| crystal | functional | minimum distance across the interface d_min [Å] |
|---|---|---|
| ScN(100)/SiC(100) [F-43m] interface, coincidence cell 2 | r2SCAN+rVV10 | 1.46 |